BaZn3V2O8(OH)2 [R-3m], antisite vanadium on the Zn sublattice / r²SCAN with HSE06 band edges (remark: By its imaginary polar vibration the perfect crystal would distort at 0 K, and these numbers are for the undistorted form) / (3+/2+) triple donor level above the valence band 1.48 eV / (3+/2+) triple donor level below the conduction band 3.18 eV / (2+/+) double donor level above the valence band 2.06 eV / (2+/+) double donor level below the conduction band 2.60 eV / (+/0) donor level above the valence band 3.31 eV / (+/0) donor level below the conduction band 1.35 eV
RbSb2 [C2/m], holes / r²SCAN with spin–orbit coupling (remark: The undoped crystal's own electrons and holes change the coefficient by 10 μV/K or more up to 10¹⁸ per cm³ at 600 K and up to 10¹⁹ at 900 K, and the second set's often at heavier doping and lower temperature too. Those values, of which some even have their sign reversed, hang on the gap, and on giving electrons and holes the same relaxation time. r2SCAN usually makes a gap too narrow. HSE06 gives these bands a gap of 0.83 eV) / thermoelectric power at 600 K and a carrier density of 1e+18 cm⁻³ 495 uV/K / thermoelectric power at 600 K and a carrier density of 1e+19 cm⁻³ 348 uV/K / thermoelectric power at 600 K and a carrier density of 1e+20 cm⁻³ 166 uV/K / thermoelectric power at 600 K and a carrier density of 1e+21 cm⁻³ 47 uV/K
Zn4Te3Se [P-43m], electron carriers / HSE06 with spin–orbit coupling / thermoelectric power at 600 K and a carrier density of 1e+18 cm⁻³ -396 uV/K / thermoelectric power at 600 K and a carrier density of 1e+19 cm⁻³ -216 uV/K / thermoelectric power at 600 K and a carrier density of 1e+20 cm⁻³ -83 uV/K
ZrTi5Pt4Ni2 [Pm] / DFT-PBEsol / D_calc 11.04 g/cm3 / mean nearest-neighbour (NN) spacing 2.562 Å / lattice parameter along the a axis 5.183 Å / b 4.234 Å / lattice parameter c 8.604 Å / interaxial angle β in the conventional cell 102.0 degrees
TiVCu [P4/nmm] / DFT (r2SCAN) / ΔE_f -0.1 eV per atom
L12 AuCu3 [Pm-3m] / HISS / wavenumber of the lowest-lying optical phonon at the Brillouin zone centre (negative if imaginary) 125.4 cm-1
Ni4Rh2Cu3 [C2/m] / DFT (r2SCAN) / plasma energy 4.55 eV / Fermi velocity v_F (rms) 3.12 ×10⁵ m/s / product of resistivity and mean free path 10.4 ×10⁻¹⁶ Ω m² / plasma frequency along the direction where it is lowest 4.23 eV / ħω_p (max) 4.86 eV / resistivity × MFP along the best axis 9.79 ×10⁻¹⁶ Ω m²
Sr1.5Ba1.5V2O8 [R-3m], randomly mixed alloy / DFT (r2SCAN) / average first-neighbour Sr–O interatomic distance 2.75 Å / average first-neighbour Ba–O interatomic distance 2.83 Å
P63/mmc V2AlC(0001) on I4/mmm CsAuCl3(112) / r²SCAN+rVV10 with HSE06 band edges (remark: this method failed a lab check: a barrier's change between two metals on one substrate) / Schottky barrier to the conduction band -0.01 eV / Schottky barrier to the valence band 0.85 eV
Ti3Ni2Au3 [P-62m] / DFT (r2SCAN) / real permittivity ε′ at 633 nm 4.7 / ε_2 at 633 nm 27
Au2TeS [Cm], at a temperature of 300 K / r²SCAN+rVV10 / phonon frequency below which 50% of the heat is carried 35 cm-1 / phonon frequency below which 90% of the heat is carried 79 cm-1
Pt5InSi [P4/mmm] / DFT (r2SCAN) / V/N 16 Å³/atom